DFT results

Task: estimate the DFT-HSE06 result for As(N) (site 4 of 6) in SrMoN3 in P1, No. 1 (1 in 18) (remark: doubtful: it includes the strain energy of another functional's geometry).
Answer: substitution energy 2.5 eV

Task: estimate the DFT (LDA) result for Mo(Ta) in Mg2TaN3 in C2/m, No. 12 (1 in 6) (remark: doubtful: it includes the strain energy of another functional's geometry).
Answer: substitution energy 3.0 eV

Task: estimate the rMS-RPBEl result for Si(Ge) in Cu2GeSe3 in P31m, No. 157 (1 in 6) (remark: doubtful: it includes the strain energy of another functional's geometry).
Answer: substitution energy -0.3 eV

Q: What does MACE-MPA-0 (machine-learned potential) give for Ni(Al) in B8 AlAs (1 in 18)?
A: The substitution energy is 0.6 eV.

Task: estimate the optB88-vdW result for Au(In) (site 1 of 2) in bixbyite In2O3 (1 in 16) (remark: doubtful: it includes the strain energy of another functional's geometry).
Answer: substitution energy 5.1 eV

Q: What does DFT-HSE06 give for Cd(Ni) in V3Ni in Pm-3n, No. 223 (1 in 8)?
A: The substitution energy is 2.5 eV.

Q: What does DFT-HSE06 give for Cs(Ba) in Ba2Pd4CuSn3 in P-4m2, No. 115 (1 in 8)?
A: The substitution energy is 2.5 eV.

Task: estimate the DFT-PBEsol result for Ti(Mg) (site 2 of 2) in beta-MgMoO4 (1 in 4).
Answer: substitution energy 0.6 eV

Task: estimate the DFT-PBEsol result for Zn substituting for Tl in Tl2ReCl6 in Fm-3m (1 in 8) (remark: not the ground state; doubtful: the cell's symmetry or starting geometry may have kept it from a lower structure).
Answer: substitution energy 2.3 eV

Q: What does DFT-HSE06 give for Mn(Ti) (site 1 of 4) in HfTi4NbN6 in P3m1, No. 156 (1 in 16) (remark: doubtful: it includes the strain energy of another functional's geometry)?
A: The substitution energy is 2.8 eV.

Q: What does MACE-MPA-0 (machine-learned potential) give for La(Th) in cubic Laves phase Mg2Th (1 in 8)?
A: The substitution energy is -0.3 eV.

Task: estimate the DFT-PBEsol result for Al(Mg) in Mg3Pd2Ag3 in P-62m, No. 189 (1 in 9).
Answer: substitution energy -0.4 eV